DFT results

Within HSE06, corrected for spin-orbit coupling, A15 Nb$_{3}$Ir is found to have a formation enthalpy of -0.57 eV/atom.
MgTe (space group Fm-3m) (+1.5% biaxial strain in the (001) plane) was studied in LDA, where its strain-induced change in total energy equals 3.606 meV/atom and its average in-plane normal stress (+ tensile, − compressive) equals 1.634 GPa.
Within r2SCAN, Y$_{11}$Au$_{4}$Al$_{9}$ (space group Cmmm) is found to have a mean atomic volume of 23.1 Å³ per atom.
Within r²SCAN with HSE06 band edges, Ni4B3 on AlP(001) (remark: this method failed its lab check) is found to have a Schottky barrier Φ$_{n}$ of 0.65 eV and a Schottky barrier Φ$_{p}$ of 1.61 eV.
MgFeV$_{2}$O$_{7}$ (space group Cc) was studied in r²SCAN+U, where its mean atomic volume equals 13.5 Å³ per atom.
Ti$_{3}$Pt$_{3}$SnSi$_{2}$ (space group Imm2) was studied in r2SCAN, where its formation enthalpy equals -1.00 eV/atom.
MgCdHg2Te4 (space group Cm) was studied in SCAN (remark: doubtful: the gap is so narrow that the bands may be crossed or inverted), where its theoretical E$_{gap}$ equals 0.07 eV.
Within r²SCAN+rVV10, VSbTe$_{4}$ (space group C2/m) is found to have a V 3d projected DOS at the Fermi level (states/eV per V atom) of 0.40, a Sb 5s projected DOS at the Fermi level (states/eV per Sb atom) of 0.13, a Sb 5p projected DOS at the Fermi level (states/eV per Sb atom) of 0.065, a Te 5s projected DOS at the Fermi level (states/eV per Te atom) of 0.006 and a Te 5p projected DOS at the Fermi level (states/eV per Te atom) of 0.39.
Within r²SCAN+U, Ba$_{4}$NiFe$_{3}$O$_{12}$ (space group R$\bar{3}$m) is found to have a (ρλ)_max (worst transport axis) of 142 ×10⁻¹⁶ Ω m² and a spin polarization of the current of 100 %.
Cu8As (space group I4/mmm) was studied in r2SCAN, where its ε′(633 nm) equals -11 and its Im(ε) at 633 nm equals 11.
A (11$\bar{2}$0)-oriented surface of Na$_{3}$Ca$_{3}$InP$_{4}$ (space group P6$_{3}$mc) (Na (out of NaCa) termination above P, Ca (out of NaCa) and NaCaInP$_{2}$, from the bulk band edges) was studied in r2SCAN, where its surface electron affinity χ equals 1.35 eV.
LuScO$_{3}$ (space group Pnma) was studied in r2SCAN, where its α$_{h}$ equals 4.55, its hole polaron stabilization energy equals 329 meV and its mean LO phonon frequency ω$_{LO}$ equals 66 meV.
Within r2SCAN, Hf4RhAu (space group P4/mmm) is found to have an average interband ε₂ between 800 and 2500 nm of 35.
Within r2SCAN, CeMgRuRh (space group Pmmm) is found to have an ε′(633 nm) of 4.9 and an Im(ε) at 633 nm of 25.
Within HSE06, SrZn$_{4}$Sn (space group F$\bar{4}$3m) is found to have a density of states N(E) averaged over approximately E$_{F}$ ± 0.2 eV of 0.429 states/eV per atom.
Li$_{2}$YScSe$_{4}$ (space group P2/m) was studied in PBEsol, where its lattice parameter a equals 6.745 Å, its cell parameter along the b axis equals 3.914 Å, its c lattice constant equals 6.780 Å, its ρ equals 4.563 g/cm³, its average nearest-neighbor distance equals 2.737 Å and its angle β between the conventional lattice vectors a and c equals 109.6 °.